{"formula": "Cr2F8MnZn", "sg": "C2/m", "xc": "r2SCAN+U", "average Bader charge of Zn [e]": 1.53, "average Bader charge of Mn [e]": 1.66, "average Bader charge of Cr [e]": 1.61, "average Bader charge of F [e]": -0.80}
{"formula": "AcClSe", "sg": "Pnma", "xc": "r2SCAN+rVV10", "average Bader charge of Ac [e]": 2.12, "average Bader charge of Se [e]": -1.31, "average Bader charge of Cl [e]": -0.80}
{"formula": "GeMgO4Zn", "sg": "Imma", "xc": "DFT (r2SCAN)", "average Bader charge of Mg [e]": 1.76, "average Bader charge of Zn [e]": 1.37, "average Bader charge of Ge [e]": 2.45, "average Bader charge of O [e]": -1.40}
{"formula": "AuMnPtZn", "sg": "I-4m2", "xc": "DFT (r2SCAN)", "average Bader charge of Mn [e]": 1.02, "average Bader charge of Pt [e]": -0.92, "average Bader charge of Au [e]": -0.67, "average Bader charge of Zn [e]": 0.58}
{"formula": "Cu3ScZn6", "sg": "P21/c", "xc": "DFT (r2SCAN)", "average Bader charge of Sc [e]": 1.57, "average Bader charge of Cu [e]": -0.41, "average Bader charge of Zn [e]": -0.06}
{"formula": "Heusler InPd2Ti", "xc": "DFT (r2SCAN)", "average Bader charge of Pd [e]": -0.95, "average Bader charge of Ti [e]": 1.50, "average Bader charge of In [e]": 0.41}
{"formula": "AsLaOZr", "sg": "P4/nmm", "xc": "DFT (r2SCAN)", "average Bader charge of La [e]": 2.00, "average Bader charge of Zr [e]": 1.09, "average Bader charge of As [e]": -1.72, "average Bader charge of O [e]": -1.36}
{"formula": "ClSTm", "sg": "Pmmn", "xc": "r2SCAN+rVV10", "average Bader charge of Tm [e]": 2.04, "average Bader charge of S [e]": -1.31, "average Bader charge of Cl [e]": -0.73}
{"formula": "BaGa5Pt3", "sg": "Cmcm", "xc": "DFT (r2SCAN)", "average Bader charge of Ba [e]": 1.37, "average Bader charge of Pt [e]": -1.33, "average Bader charge of Ga [e]": 0.52}
{"formula": "Ge3IrY4", "sg": "Pmm2", "xc": "DFT (r2SCAN)", "average Bader charge of Y [e]": 1.60, "average Bader charge of Ir [e]": -2.10, "average Bader charge of Ge [e]": -1.43}
{"formula": "Sr2ZnBi2", "sg": "Ibam", "xc": "r2SCAN+rVV10", "average Bader charge of Sr [e]": 1.40, "average Bader charge of Zn [e]": 0.06, "average Bader charge of Bi [e]": -1.43}
{"formula": "CaLiS4U", "sg": "Imma", "xc": "r2SCAN+rVV10", "average Bader charge of Li [e]": 0.91, "average Bader charge of Ca [e]": 1.51, "average Bader charge of U [e]": 2.20, "average Bader charge of S [e]": -1.15}
{"formula": "I2La2S", "sg": "R-3m", "xc": "r2SCAN+rVV10", "average Bader charge of La [e]": 1.53, "average Bader charge of S [e]": -1.67, "average Bader charge of I [e]": -0.70}
{"formula": "FePd5Pt6", "sg": "Immm", "xc": "DFT (r2SCAN)", "average Bader charge of Fe [e]": 1.02, "average Bader charge of Pd [e]": 0.09, "average Bader charge of Pt [e]": -0.24}
{"formula": "Ir3Ni", "sg": "R-3m", "xc": "DFT (r2SCAN)", "average Bader charge of Ni [e]": 0.29, "average Bader charge of Ir [e]": -0.10}
{"formula": "BiFMgSr", "sg": "P4/nmm", "xc": "r2SCAN+rVV10", "average Bader charge of Sr [e]": 1.60, "average Bader charge of Mg [e]": 1.52, "average Bader charge of Bi [e]": -2.23, "average Bader charge of F [e]": -0.90}
{"formula": "Ag2Hg7P8Br6", "sg": "C2/m", "xc": "DFT (r2SCAN)", "average Bader charge of Ag [e]": 0.47, "average Bader charge of Hg [e]": 0.40, "average Bader charge of P [e]": -0.03, "average Bader charge of Br [e]": -0.58}
{"formula": "Nb3V", "sg": "Cmcm", "xc": "DFT (r2SCAN)", "average Bader charge of Nb [e]": -0.05, "average Bader charge of V [e]": 0.16}
{"formula": "Cu3TeS", "sg": "P21/m", "xc": "r2SCAN+rVV10", "average Bader charge of Cu [e]": 0.37, "average Bader charge of Te [e]": -0.31, "average Bader charge of S [e]": -0.79}
{"formula": "Cu3GaHf2", "sg": "Fmmm", "xc": "DFT (r2SCAN)", "average Bader charge of Hf [e]": 1.49, "average Bader charge of Cu [e]": -0.76, "average Bader charge of Ga [e]": -0.71}
{"formula": "Ge2La6Si", "sg": "Immm", "xc": "DFT (r2SCAN)", "average Bader charge of La [e]": 0.85, "average Bader charge of Ge [e]": -1.52, "average Bader charge of Si [e]": -2.08}
{"formula": "FO6RbTe3", "sg": "R-3", "xc": "DFT (r2SCAN)", "average Bader charge of Rb [e]": 0.89, "average Bader charge of Te [e]": 2.43, "average Bader charge of O [e]": -1.23, "average Bader charge of F [e]": -0.80}
{"formula": "Ir3La2Si4Ti", "sg": "P-4m2", "xc": "DFT (r2SCAN)", "average Bader charge of La [e]": 1.58, "average Bader charge of Ti [e]": 1.30, "average Bader charge of Ir [e]": -1.89, "average Bader charge of Si [e]": 0.31}
{"formula": "Ba3MgO9Te2", "sg": "P-3m1", "xc": "DFT (r2SCAN)", "average Bader charge of Ba [e]": 1.60, "average Bader charge of Mg [e]": 1.78, "average Bader charge of Te [e]": 2.77, "average Bader charge of O [e]": -1.35}